PBEsol run on ZnSiN2 (#166), -2% isotropic strain within the (11-20) plane finished: bulk modulus = 289 GPa